Formula & Symmetry & Method & Remark & Dissociation barrier of adsorbed H$_2$O (r2SCAN) [eV] & r²SCAN transition state energy for dissociative chemisorption of H$_2$O [eV] & Energy of dissociatively adsorbed H$_2$O with adjacent fragments, using the r²SCAN functional [eV] \\
\hline
CuGeAsS (11$\bar{2}$0) surface & R3m, no. 160 & DFT-r2SCAN & on (11−20), O next to Ge, H to As & 0.62 & -0.09 & -0.88 \\